MgC2 [P4_2/mnm] by PET-MAD-S 1.6 (machine-learned potential) → unit cell volume (Z = 2) 77.35 Å³
akimotoite (MgSiO3) by SevenNet-0 (machine-learned potential) → unit-cell volume (hexagonal axes) 272.3 Å³, number of atoms in the cell 30
Sr7Bi2F10 [I4/mmm] by r2SCAN → volume of the conventional unit cell (38 atoms) 767.6 Å³, volume per atom 20.20 Å³
Ni2Pd6Au3ZnAl6 [Cm] by r2SCAN → unit cell volume 1028 Å³, number of atoms in the cell 72